DFT results

* FeMg₂O₃ (space group Cm, monoclinic): HSE06 largest absolute integrated magnetization in any Fe atomic sphere 3.46 μ_B
* InFe₂O₄ (space group Cm, monoclinic): HSE06 largest absolute integrated magnetization in any Fe atomic sphere 4.05 μ_B, largest absolute integrated magnetization in any O atomic sphere 0.20 μ_B
* CsNaNbCl6 (space group P-31c): HSE06 largest absolute integrated magnetization in any Nb atomic sphere 0.64 μ_B
* CrPdAgO₄ (space group Imma, orthorhombic): HSE06 largest absolute integrated magnetization in any Cr atomic sphere 2.45 μ_B